First-principles data

tetragonal TlSe [I4/mcm] / r2SCAN / net magnetization: 0.00 μ_B/atom
mackinawite (FeS) / r2SCAN+rVV10 / net magnetization: 0.00 μ_B/atom
tetragonal Ta$_2$Te [P4/nmm, no. 129] / rev-vdW-DF2 / net magnetization: 0.00 μ_B/atom
monoclinic Sn$_2$WF$_8$ [C2/m, no. 12] / r2SCAN+U+rVV10 / net magnetization: 0.18 μ_B/atom
monoclinic Ba$_2$Ti$_2$NF$_9$ [P2, no. 3] / r2SCANh / net magnetization: 0.00 μ_B/atom
Co2PaO4 [Imma] / r2SCAN+U / net magnetization: 0.71 μ_B/atom
hexagonal ZrReSi [P-62m, no. 189] / r2SCAN / net magnetization: 0.00 μ_B/atom
monoclinic Zr$_3$Fe$_4$As$_4$ [Pm, no. 6] / r2SCAN / net magnetization: 0.00 μ_B/atom
tetragonal Al$_2$CoCu$_2$ [I4/mmm, no. 139] / LDA / net magnetization: 0.04 μ_B/atom
orthorhombic LaV$_3$O$_9$ [C222$_1$, no. 20] / r2SCAN / net magnetization: 0.00 μ_B/atom
V2TeSe6 [P-31m], on the lattice of Sn2TeSe6 / LAK / net magnetization: 0.27 μ_B/atom
rhombohedral NiSnF$_6$ [R-3, no. 148], under 2.5 GPa pressure / LDA+U / net magnetization: 0.25 μ_B/atom
tetragonal ZnIn$_2$GeN$_4$ [I-4, no. 82] / r2SCAN+rVV10 / net magnetization: 0.00 μ_B/atom
trigonal Mg$_3$Si$_2$Se$_6$ [P-31c, no. 163] / r2SCAN+rVV10 / net magnetization: 0.00 μ_B/atom
MgAl2Te4 [Fd-3m] / r2SCAN+rVV10 / net magnetization: 0.00 μ_B/atom
monoclinic Mn$_3$Pd$_7$ [C2/m, no. 12] / r2SCAN (remark: not the ground state) / net magnetization: 1.41 μ_B/atom